crystal  symmetry  case  theory  remark  result
MgTi4C2N3  Immm  (001) surface  the study of adsorption in HSE06 (starting from r2SCAN's structures)  -  HSE06 ΔE_ads(H) -0.25 eV; HSE06 ΔE_ads(Cl) -0.94 eV; HSE06 adsorption energy difference ΔE_H* − ΔE_Cl* 0.68 eV
Sc3CuAl3Si2  P-62m  (11-21) slab  the study of adsorption in HSE06 (starting from r2SCAN's structures)  on one of two sides that nearly tie  HSE06 ΔE_ads(H) -0.71 eV; atomic hydrogen adsorption energy minus CH3 adsorption energy with the HSE06 hybrid functional -0.57 eV